DFT results

* ThBC (C2/m): r2SCAN+rVV10 atomic volume 15.1 Å^3/atom